Computed values

orthorhombic Nb₃₆GaSi₂₃(201) (Pmm2) / r2SCAN meta-GGA / surface energy 2.37 J/m2
LiMnAs (F-43m), (110) surface / r²SCAN+rVV10 / surface energy 0.90 J/m2
orthorhombic LiGaS₂(110) (Pca2₁) / r2SCAN meta-GGA / surface energy 0.56 J/m2
hexagonal ScTi₂B₆(101̄2) (P6/mmm) / r2SCAN meta-GGA / surface energy 3.41 J/m2
monoclinic Mg₂PdF₈(001) (C2/m), top layer 2 F, then MgF₂ / r2SCAN meta-GGA / surface energy 0.27 J/m2
rhombohedral V₁₂Cu₃Ga₅N₄(0001) (R3) / r2SCAN meta-GGA / surface energy 2.55 J/m2
cubic PmMg(110) (Pm3̄m) / r2SCAN meta-GGA / surface energy 0.96 J/m2
orthorhombic Ti₂Al(001) (Pnma), d_slab = 12.6 Å / DFT-LDA (remark: doubtful: it includes the strain energy of another functional's geometry) / surface energy 2.23 J/m2